With r2SCAN, we obtain for Ba₂BiLaO₆ [I4/m] a conventional cell volume of 340.8 Å³ and a number of atoms in the cell of 20.
Calculations on ClI₂Li₃ [Imm2] with r2SCAN yield a cell volume of 336.9 Å³, a number of formula units Z of 2 and a volume per atom of 28.08 Å³.
With r2SCAN, we obtain for Al₂BCo₂La [P4/mmm] a unit-cell volume of 91.68 Å³ and a number of atoms in the cell of 6.
Calculations on AgInTe2 [I-42d] with PBE+D3 yield a unit-cell volume (16 atoms) of 543.3 Å³ and a volume per atom of 33.95 Å³.
Calculations on HfTaNbWSi2 [Cm] with SCAN+rVV10 yield a unit cell volume (Z = 2) of 191.1 Å³.
Calculations on NbVWS8 [Cm] with PET-MAD-S 1.6 (machine-learned potential) yield a conventional cell volume of 627.5 Å³ and a number of atoms in the cell of 22.
Calculations on Sc6NiTe2 [P-62m] with PBEsol yield a unit cell volume (9 atoms) of 188.4 Å³.
With r2SCAN+rVV10, we obtain for LiScSe₂ [P2/m] a unit-cell volume of 242.5 Å³ and a number of atoms in the cell of 12.